First-principles data

We ran r2SCAN with HSE06 band edges on nitrogen replacing oxygen (N_O) in cubic double perovskite barium magnesium tungstate (in the growth environment that most promotes this defect) and found that its formation energy at the VBM for charge state +2 is -0.41 eV, its formation energy at the VBM for charge state +1 is 0.68 eV, its formation energy at the VBM for charge state 0 is 2.14 eV and its formation energy at the VBM for charge state -1 is 3.82 eV.

We ran r2SCAN+rVV10 with HSE06 band edges on oxygen replacing arsenic (O_As) in rhombohedral SrCa8As6 (R-3) (in the growth environment that most promotes this defect) and found that its formation energy at the VBM for charge state +1 is 0.39 eV, its formation energy at the VBM for charge state 0 is 1.83 eV and its formation energy at the VBM for charge state -1 is 3.76 eV.

We ran r2SCAN with HSE06 band edges on zirconium replacing neodymium (Zr_Nd) in tetragonal NaNdTiO4 (P4/nmm) (in the growth environment that most promotes this defect) (remark: further charges may be stable; The perfect crystal gains by a distortion that a defect or a carrier set off in another calculation, so it is probably unstable at 0 K, and these numbers are for the undistorted form) and found that its formation energy at the VBM for charge state +1 is -2.98 eV.

When oxygen replacing arsenic (O_As) in hexagonal LiBaAs (P-6m2) (in the growth environment that most promotes this defect) is calculated with r2SCAN+rVV10 with HSE06 band edges, the formation energy at the VBM for charge state +1 is 0.84 eV, the formation energy at the VBM for charge state 0 is 2.05 eV and the formation energy at the VBM for charge state -1 is 4.01 eV.

We ran r2SCAN with HSE06 band edges on carbon replacing nitrogen (C_N) in orthorhombic Mg2GeSiN4 (Pmn21) (Wyckoff site 4b, x = 0.24, y = 0.81, z = 0.09, growth conditions minimizing the defect formation energy) (remark: further charges may be stable) and found that its formation energy at the VBM for charge state 0 is 2.79 eV and its formation energy at the VBM for charge state -1 is 4.65 eV.

We ran r2SCAN with HSE06 band edges on Rb vacancy in CsRb2CdH5 (I4/mcm) (in equilibrium with the phases into which the crystal would decompose) (remark: further charges may be stable) and found that its formation energy at the VBM for charge state 0 is 2.48 eV and its formation energy at the VBM for charge state -1 is 3.34 eV.

When an oxygen interstitial (O_i) in cubic Sr6SnO8 (Fm-3m) (in the growth environment that most promotes this defect) is calculated with r2SCAN with HSE06 band edges, the formation energy at the VBM for charge state +2 is 0.97 eV, the formation energy at the VBM for charge state +1 is 0.52 eV, the formation energy at the VBM for charge state 0 is 1.37 eV, the formation energy at the VBM for charge state -1 is 4.08 eV and the formation energy at the VBM for charge state -2 is 7.33 eV.

When chlorine replacing oxygen (Cl_O) in monoclinic Pr4Ga2O9 (P21/c) (4e (0.42, 0.0, 0.11), under optimal growth conditions for forming this defect) is calculated with r2SCAN with HSE06 band edges, the formation energy at the VBM for charge state +1 is -2.33 eV and the formation energy at the VBM for charge state -1 is 6.20 eV.

We ran r2SCAN+rVV10 with HSE06 band edges on a tungsten-on-molybdenum antisite defect (W_Mo) in hexagonal WMoSe2S2 (P-6m2) (in the growth environment that most promotes this defect) and found that its formation energy at the VBM for charge state 0 is 0.02 eV.

We ran r2SCAN with HSE06 band edges on interstitial Sn in Sn2O(CN2) (Pccn) (in equilibrium with the phases into which the crystal would decompose) (remark: further charges may be stable) and found that its formation energy at the VBM for charge state -2 is 5.42 eV.

When silicon replacing phosphorus (Si_P) in monoclinic germanium phosphide (4i site at (0.34, 0, 0.32), under the growth conditions most favorable for the defect) is calculated with r2SCAN+rVV10 with HSE06 band edges, the formation energy at the VBM for charge state 0 is 1.55 eV and the formation energy at the VBM for charge state -1 is 1.58 eV.